First-principles data

| Formula | Space group | Functional | Remark | Elastic constant C12 [GPa] | Elastic constant C13 [GPa] | Elastic constant C33 [GPa] | Elastic constant C44 [GPa] | Largest atomic spin magnetic moment [Bohr magnetons] | ν (Hill average) |
|---|---|---|---|---|---|---|---|---|---|
| tetragonal MnIrGa | #107 | GGA-PBEsol | not the ground state | 110.7 | 175.4 | 282.8 | 95.63 | 1.346 | 0.304 |